First-principles data

Compound, Symmetry, Case, Functional, Result
antiperovskite PbSr3O, Pm-3m, -, HSE06 + spin-orbit coupling, intrinsic Seebeck coefficient at 300 K 38 μV/K; intrinsic Seebeck coefficient at 600 K 44 μV/K; intrinsic Seebeck coefficient at 900 K 43 μV/K
G-phase Ni16Ta6Si7, -, -, r²SCAN, bulk modulus K 249 GPa
AcPdI, R-3m, -, r²SCAN+rVV10 shifted to the HSE06 gap, calculated absorption edge offset above Eg 0.06 eV; photon energy at which the direct absorption coefficient reaches 10 μm⁻¹ 0.69 eV; α_direct at λ = 589 nm 36 per μm; photovoltaic efficiency limit of a 0.5 μm film from direct optical transitions 17.0 %
Al2Ag2Te3Se, C2, point defect V_{Ag}, DD-RSH-CAM, transition level ε(0/−) measured from the VBM 0.06 eV; transition level ε(0/−) measured down from the CBM 2.41 eV